Calculated properties

- monoclinic Nd2B6O10(OH)4·H2O (C2/c, monoclinic): r2SCAN+rVV10 number of electrons in occupied 2p states per O atom 4.9, centroid of the occupied O 2p PDOS (E_VBM = 0) -2.85 eV
- monoclinic Gd(NO3)(OH)2 (P2_1, monoclinic): r2SCAN+rVV10 number of electrons in occupied 1s states per H atom 0.3, centroid of the occupied H 1s PDOS (E_VBM = 0) -4.94 eV, number of electrons in occupied 2p states per O atom 4.7, centroid of the occupied O 2p PDOS (E_VBM = 0) -2.56 eV
- triclinic C16H14CoN4O2S2 (P-1, triclinic): r2SCAN+rVV10 number of electrons in occupied 3d states per Co atom 7.3, centroid of the occupied Co 3d PDOS (E_VBM = 0) -2.08 eV, number of electrons in occupied 2p states per C atom 2.6, centroid of the occupied C 2p PDOS (E_VBM = 0) -5.55 eV, number of electrons in occupied 2p states per O atom 4.5, centroid of the occupied O 2p PDOS (E_VBM = 0) -4.14 eV
- RbAl(SeO4)2 (P-3m1): r2SCAN number of electrons in occupied 4p states per Rb atom 6.0, centroid of the occupied Rb 4p PDOS (E_VBM = 0) -7.71 eV, number of electrons in occupied 3p states per Al atom 0.8, centroid of the occupied Al 3p PDOS (E_VBM = 0) -6.14 eV, number of electrons in occupied 4p states per Se atom 1.4, centroid of the occupied Se 4p PDOS (E_VBM = 0) -5.62 eV